DFT results

Formula; Space group; Method; Result
CuInSnTeSe3; P1; PET-MAD-S 1.6+D3(BJ) (machine-learned potential); unit cell volume (Z = 1) 193.8 Å³
monoclinic In2Au2CaBa; C2/m, No. 12; MACE-MPA-0 (machine-learned potential); "cell volume (12 atoms) 338.4 Å³; volume per atom 28.20 Å³"